Simulation summary

orthorhombic BiBr2F (Immm)
functional: an optimally tuned hybrid (PBE-based)
SR exact-exchange weight from optimal tuning: 37.2 %
spread Ω of the Wannier function used in the optimal tuning: 1.70 Å²

MgGeAs2 (I-42d)
functional: an optimally tuned hybrid (PBE-based)
SR exact-exchange weight from optimal tuning: 26.5 %
spread Ω of the Wannier function used in the optimal tuning: 3.26 Å²

cubic copper tantalum telluride (P-43m)
functional: an optimally tuned hybrid (PBE-based)
SR exact-exchange weight from optimal tuning: 25.3 %
spread Ω of the Wannier function used in the optimal tuning: 3.52 Å²

As2Se3 (C2/m)
functional: an optimally tuned hybrid (PBE-based)
SR exact-exchange weight from optimal tuning: 20.6 %
spread Ω of the Wannier function used in the optimal tuning: 3.89 Å²